Crystal  Symmetry  Theory  Result
cubic LiIn  Fd-3m, no. 227  r2SCAN  unit cell volume (16 atoms) 316.0 Å³
RbCoGaF6  P-31m  r2SCAN  cell volume 299.6 Å³; number of formula units Z 2
orthorhombic KCaI3 (potassium calcium iodide)  Cmcm, no. 63  HSE06  unit-cell volume 828.2 Å³; number of atoms in the cell 20
PbFCl-type CaFCl  -  PBEsol  unit-cell volume 100.1 Å³; number of formula units Z 2; volume per atom 16.69 Å³
tetragonal Zr5Hg  P4/mmm, no. 123  HSE06  cell volume (Z = 1) 136.9 Å³
triclinic ZnGa3ON3  P1, no. 1  HSE06  unit-cell volume 369.3 Å³; number of atoms in the cell 32
monoclinic CdHg4S2Te3  Cm, no. 8  PET-MAD-S 1.6 (machine-learned potential)  volume of the unit cell 631.3 Å³; number of formula units Z 2
tetragonal BaSr3Bi2S  I4mm, no. 107  SOGGA  volume of the unit cell (Z = 2) 525.6 Å³